According to r2SCAN, orthorhombic CdMg<sub>2</sub>S<sub>2</sub>Te in Cmc2<sub>1</sub> has a volume of the conventional unit cell of 635.6 Å³ and a number of formula units Z of 4.
According to SevenNet-0 (machine-learned potential), FeAlGe in I4mm has a volume of the conventional unit cell (6 atoms) of 78.13 Å³.
At the TM level, Sn4O in Pm-3m shows a volume of the conventional unit cell (Z = 1) of 111.6 Å³.
According to PET-OMat-S (machine-learned potential), Ti2Ag in I4/mmm has a volume of the conventional unit cell (Z = 2) of 103.9 Å³.
At the PBEsol level, trigonal O<sub>8</sub>PdSrV<sub>2</sub> in P-3 shows a volume of the conventional unit cell of 159.6 Å³, a number of atoms in the cell of 12 and a volume per atom of 13.30 Å³.
According to r²SCANh, monoclinic Ga<sub>20</sub>O<sub>48</sub>VY<sub>11</sub> in C2 has a volume of the conventional unit cell (Z = 2) of 1826 Å³.
At the PET-OMAD-S (machine-learned potential) level, trigonal Ga<sub>2</sub>H<sub>2</sub>Sr in P-3m1 shows a volume of the conventional unit cell (Z = 1) of 74.98 Å³ and a volume per atom of 15.00 Å³.
At the PBE level, Ti2Fe12Ni9Si6 in Fm-3m shows a volume of the conventional unit cell (Z = 4) of 1401 Å³.
At the WC level, cubic iron (Fe) in Fm-3m (remark: doubtful) shows a volume of the conventional unit cell of 40.13 Å³, a number of atoms in the cell of 4 and a volume per atom of 10.03 Å³.
At the PBEsol level, tetragonal As<sub>2</sub>Hg in I4<sub>1</sub>22 shows a volume of the conventional unit cell (12 atoms) of 303.4 Å³.
According to PET-MAD-S 1.6 (machine-learned potential), orthorhombic PtRu<sub>2</sub>W in Amm2 has a volume of the conventional unit cell of 231.7 Å³, a number of formula units Z of 4 and a volume per atom of 14.48 Å³.
According to r²SCAN+U+rVV10, monoclinic Cl<sub>2</sub>IKMn in P2<sub>1</sub>/m has a volume of the conventional unit cell (10 atoms) of 318.2 Å³ and a volume per atom of 31.82 Å³.
At the r2SCAN level, hexagonal BNi<sub>4</sub>Y in P6/mmm shows a volume of the conventional unit cell (Z = 2) of 146.0 Å³ and a volume per atom of 12.17 Å³.
At the rVV10 level, rhodochrosite (manganese carbonate) shows a volume of the conventional unit cell (hexagonal axes) of 311.1 Å³, a number of atoms in the cell of 30 and a volume per atom of 10.37 Å³.
According to PBEsol, hexagonal Al<sub>2</sub>B<sub>6</sub>Lu in P6/mmm has a volume of the conventional unit cell of 82.53 Å³ and a number of formula units Z of 1.
According to HSE06, rhombohedral CsGeH<sub>3</sub> in R3m has a volume of the conventional unit cell (hexagonal axes) of 309.3 Å³ and a number of atoms in the cell of 15.
According to r²SCAN+U+rVV10, trigonal AsCa<sub>2</sub>Cl<sub>5</sub>Mn<sub>2</sub> in P-3m1 has a volume of the conventional unit cell of 500.6 Å³ and a number of atoms in the cell of 20.
According to PBEsol, tetragonal FeNi<sub>3</sub>PdPt<sub>3</sub> in P4mm has a volume of the conventional unit cell of 103.3 Å³ and a number of formula units Z of 1.
According to r2SCAN, ScIrF6 in Fm-3m has a volume of the conventional unit cell of 513.0 Å³ and a number of formula units Z of 4.
According to r2SCAN, Li4PoO5 in P-1 has a volume of the conventional unit cell of 195.6 Å³, a number of atoms in the cell of 20 and a volume per atom of 9.780 Å³.
According to HSE06, orthorhombic HgSTe<sub>2</sub>Zn<sub>2</sub> in Imm2 has a volume of the conventional unit cell (Z = 2) of 333.4 Å³.
At the r2SCAN level, rhombohedral OsTi<sub>3</sub>Zr<sub>2</sub> in R-3m shows a volume of the conventional unit cell (hexagonal axes, Z = 3) of 329.4 Å³.
At the PET-OMat-S (machine-learned potential) level, tetragonal Al<sub>8</sub>Ni<sub>3</sub>Rh<sub>3</sub>Ru<sub>2</sub> in P4/mmm shows a volume of the conventional unit cell (Z = 1) of 207.9 Å³ and a volume per atom of 12.99 Å³.
At the r²SCAN+D4 level, orthorhombic BiIO<sub>6</sub>Th in Pbca shows a volume of the conventional unit cell (72 atoms) of 1061 Å³.